DFT results

At the r2SCAN level, TiFe4Pd (F-43m) shows a Ti magnetic moment of -1.09 Bohr magnetons, a Fe magnetic moment of 2.69 Bohr magnetons and a Pd magnetic moment of 0.31 Bohr magnetons. According to r²SCAN+U+rVV10, KVBr4 (P-1) has a V magnetic moment of 1.88 Bohr magnetons. At the r²SCAN+U level, CsFePuCl6 (C2) shows a Fe magnetic moment of -3.62 Bohr magnetons and a Pu magnetic moment of 4.71 Bohr magnetons. According to r²SCAN+rVV10, Sr2MnScSe5 (Cmc2_1) has a Mn magnetic moment of 3.79 Bohr magnetons. According to r²SCAN+rVV10, PuMg2Bi2 (P-3m1) has a Pu magnetic moment of 5.53 Bohr magnetons and a Bi magnetic moment of -0.04 Bohr magnetons. According to r2SCAN, Y4In (C2/m) has an In magnetic moment of -0.06 Bohr magnetons. At the r2SCAN level, HfFeIr4Zn2 (P4/mmm) shows a Hf magnetic moment of -0.05 Bohr magnetons, a Fe magnetic moment of 3.40 Bohr magnetons and an Ir magnetic moment of 0.26 Bohr magnetons. According to r2SCAN, Sc4Ni2RuGa (R-3m) has a Ni magnetic moment of 0.38 Bohr magnetons, a Ru magnetic moment of 0.15 Bohr magnetons and a Ga magnetic moment of 0.06 Bohr magnetons. According to r2SCAN, ScZr4In5 (P4/mmm) has a Sc magnetic moment of 0.43 Bohr magnetons. According to r²SCAN+rVV10, C34H32CoN6O6 (P-1) has a Co magnetic moment of 2.60 Bohr magnetons. According to r2SCAN, HfMnPt6 (P4/mmm) has a Mn magnetic moment of 4.19 Bohr magnetons. At the r2SCAN level, Eu3MoO6 (R-3) shows a Eu magnetic moment of 6.37 Bohr magnetons. At the r2SCAN level, CsK2PuF6 (R3) shows a Pu magnetic moment of 4.37 Bohr magnetons. According to r2SCAN, FeNi2Zn (I4/mmm) has a Fe magnetic moment of 3.11 Bohr magnetons, a Ni magnetic moment of 0.64 Bohr magnetons and a Zn magnetic moment of -0.04 Bohr magnetons. According to r²SCAN+rVV10, Na3Sr2EuBiAs2 (Amm2) has a Eu magnetic moment of 6.94 Bohr magnetons and an As magnetic moment of -0.03 Bohr magnetons. At the r2SCAN level, CsEu(SO4)2 (P-3) shows a Eu magnetic moment of 5.98 Bohr magnetons. At the r2SCAN level, NiRuP4 (P2/m) shows a Ru magnetic moment of 0.22 Bohr magnetons. At the r²SCAN+U+rVV10 level, VO(H2PO2)2·H2O (C2/c) shows a V magnetic moment of 0.73 Bohr magnetons. At the r2SCAN level, Ti2NbMn3 (P4/mmm) shows a Ti magnetic moment of -0.57 Bohr magnetons and a Nb magnetic moment of -0.24 Bohr magnetons. According to r²SCAN+rVV10, LaTiTe3 (C2/m) has a Ti magnetic moment of 0.86 Bohr magnetons. At the r²SCAN+U level, Rb3CeNb2O8 (P-3m1) shows a Ce magnetic moment of 0.95 Bohr magnetons. At the r2SCAN level, SrNi2Rh (R3m) shows a Rh magnetic moment of 0.58 Bohr magnetons. According to r2SCAN, ZrTa2 (Fd-3m) has a Zr magnetic moment of 0.31 Bohr magnetons and a Ta magnetic moment of 0.09 Bohr magnetons. According to r2SCAN, FeCo2Ni5 (Pbam) has a Fe magnetic moment of 3.01 Bohr magnetons and a Co magnetic moment of 1.97 Bohr magnetons.